Computed values

r²SCAN predicts that ScZr2Ga (P4/mmm) has an E above hull of 83 meV atom⁻¹, a cohesive energy E_c of 4.89 eV atom⁻¹, an electronic density of states at the Fermi level N(E_F) of 0.97 per eV per atom, a bare Sommerfeld coefficient of 9.16 mJ/(mol K²) and a mass density of 6.03 g/cm3.
r²SCAN gives hexagonal Mg15Ti (P-6m2, hexagonal) an E above hull of 38 meV atom⁻¹, a cohesive energy E_c of 1.86 eV atom⁻¹, an electronic density of states at the Fermi level N(E_F) of 0.46 per eV per atom, a bare Sommerfeld coefficient of 17.4 mJ/(mol K²) and a mass density of 1.93 g/cm3.
r2SCAN+rVV10 predicts that monoclinic Cu2InTe3 (Cc, monoclinic) has an E above hull of 2 meV atom⁻¹, a cohesive energy E_c of 3.31 eV atom⁻¹, an electronic density of states at the Fermi level N(E_F) of 0.41 per eV per atom, a bare Sommerfeld coefficient of 5.76 mJ/(mol K²), a mass density of 6.21 g/cm3 and a formation energy per atom including spin-orbit coupling of -0.239 eV atom⁻¹.
r2SCAN+rVV10 predicts that tetragonal B2Ca2CoFe (P-4m2, tetragonal) has an E above hull of 67 meV atom⁻¹, a cohesive energy E_c of 4.69 eV atom⁻¹, an electronic density of states at the Fermi level N(E_F) of 0.56 per eV per atom, a bare Sommerfeld coefficient of 7.98 mJ/(mol K²) and a mass density of 3.44 g/cm3.
r²SCAN predicts that tetragonal As3BiCu4Sr2 (P-4m2, tetragonal) has an E above hull of 65 meV atom⁻¹, a cohesive energy E_c of 3.53 eV atom⁻¹, an electronic density of states at the Fermi level N(E_F) of 0.26 per eV per atom, a bare Sommerfeld coefficient of 6.2 mJ/(mol K²), a mass density of 7.15 g/cm3 and a formation energy per atom including spin-orbit coupling of -0.513 eV atom⁻¹.
r²SCAN predicts that Fe2CoInN (P4/mmm) has an E above hull of 161 meV atom⁻¹, a cohesive energy E_c of 4.24 eV atom⁻¹, an electronic density of states at the Fermi level N(E_F) of 0.44 per eV per atom, a bare Sommerfeld coefficient of 5.25 mJ/(mol K²) and a mass density of 8.54 g/cm3.
r²SCAN gives orthorhombic La3Pd4Si4 (Immm, orthorhombic) an E above hull of 0.0 meV atom⁻¹, a cohesive energy E_c of 5.25 eV atom⁻¹, an electronic density of states at the Fermi level N(E_F) of 0.68 per eV per atom, a bare Sommerfeld coefficient of 17.7 mJ/(mol K²) and a mass density of 7.02 g/cm3.
r²SCAN gives cubic NbRu2Ti (Fm-3m, cubic) an E above hull of 43 meV atom⁻¹, a cohesive energy E_c of 6.46 eV atom⁻¹, an electronic density of states at the Fermi level N(E_F) of 0.84 per eV per atom, a bare Sommerfeld coefficient of 7.88 mJ/(mol K²) and a mass density of 9.42 g/cm3.
r²SCAN predicts that AgAu6Zn2 (C2/m) has an E above hull of 26 meV atom⁻¹, a cohesive energy E_c of 3.05 eV atom⁻¹, an electronic density of states at the Fermi level N(E_F) of 0.26 per eV per atom, a bare Sommerfeld coefficient of 5.58 mJ/(mol K²), a mass density of 15.62 g/cm3 and a formation energy per atom including spin-orbit coupling of -0.122 eV atom⁻¹.
r²SCAN predicts that Ni6Pt5 (P1) has an E above hull of 31 meV atom⁻¹, a cohesive energy E_c of 5.21 eV atom⁻¹, an electronic density of states at the Fermi level N(E_F) of 0.73 per eV per atom, a bare Sommerfeld coefficient of 18.9 mJ/(mol K²), a mass density of 15.39 g/cm3 and a formation energy per atom including spin-orbit coupling of -0.086 eV atom⁻¹.
r2SCAN+rVV10 predicts that InSnSb (P63mc) has an E above hull of 125 meV atom⁻¹, a cohesive energy E_c of 2.98 eV atom⁻¹, an electronic density of states at the Fermi level N(E_F) of 0.36 per eV per atom, a bare Sommerfeld coefficient of 2.52 mJ/(mol K²), a mass density of 6.75 g/cm3 and a formation energy per atom including spin-orbit coupling of -0.008 eV atom⁻¹.
r²SCAN predicts that tetragonal Pd2Pt9Ti (P4/mmm, tetragonal) has an E above hull of 17 meV atom⁻¹, a cohesive energy E_c of 5.69 eV atom⁻¹, an electronic density of states at the Fermi level N(E_F) of 1.13 per eV per atom, a bare Sommerfeld coefficient of 32.0 mJ/(mol K²), a mass density of 18.45 g/cm3 and a formation energy per atom including spin-orbit coupling of -0.348 eV atom⁻¹.